First-principles data

Formula; Space group; Theory; Result
SrMg5Ni2; Immm, No. 71; r²SCAN; "wavelength (dip in reflectance) 660 nm; reflectance (dip in reflectance) 61 %"
C12H18MnO14S2; P-1; r²SCAN+U+rVV10; "distance to the next valence band of its spin 0.29 eV; distance to the valence top of the other spin 1.02 eV"